DFT results

Formula & Space group & Theory & Remark & Result \\
\hline
In2S4Si & I-4, #82 & r²SCAN & - & total magnetic moment 0.00 μB/formula unit \\
CaGeB2O6 & C2/c & r²SCAN & - & magnetic moment 0.00 μB per formula unit \\
Ti3Re2FeO & Fd-3m & r²SCAN & the magnetic order is undecided & total magnetic moment per formula unit 0.00 μB \\
S4Sc2Zn & Fd-3m, #227 & r²SCAN & - & net magnetic moment 0.00 μB per formula unit \\
In2O11Ta4 & R-3c, #167 & r²SCAN & - & total magnetic moment per formula unit 0.00 μB \\
HIRa & P4/nmm, #129 & r2SCAN+rVV10 & - & net moment 0.00 μB/formula unit \\
Se5Ti & Cmcm, #63 & r2SCAN+D4 & - & net magnetic moment 0.00 μB/formula unit \\
MgAl10O16 & R3m & r²SCAN & - & magnetic moment per formula unit 0.00 μB \\
Co3PtV2 & Cmmm, #65 & r²SCAN & - & magnetic moment 0.00 μB/formula unit \\
ErRbS2 & R-3m, #166 & GGA-PBEsol & other calculations of this phase find no net moment & total spin moment 3.0 μB per formula unit \\